Computed values

Q: What does r²SCAN+rVV10 give for P-62m Pd2Si(10-10)/Pmmn CrSBr(001) (remark: this method failed a lab check: work of separation)?
A: The work of separation is 0.51 J/m².

Task: estimate the r2SCAN result for Ca2Ag3ZnSn4 (#115).
Answer: unscreened plasma energy of free electrons 4.48 eV, least unscreened plasma energy over polarisations 2.29 eV, lowest plasmon 11.96 eV, sunlight absorbed by an opaque piece 41 %, daylight through a 10 nm film 24 % and width of hyperbolic range 0.00 eV